Simulation summary

According to r2SCAN+rVV10, fcc Pt(111) deposited on α-AlAsO4(0001) (remark: this method failed a lab check: work of separation) has a work of separation of 0.844 J/m^2.

At the r2SCAN+rVV10 level, tetragonal YB4(100) deposited on orthorhombic YGe3(001) shows a work of separation of 2.21 J/m^2, a shortest nearest-neighbour distance across the interface of 2.07 angstrom and a contact potential difference of -0.33 eV.